Formula	Symmetry	System	Method	Remark	Energy of substitution [eV]
Zr2MoFe3	R-3m	Ti substituting for Zr, 1 in 12	N12	doubtful: it includes the strain energy of another functional's geometry	0.14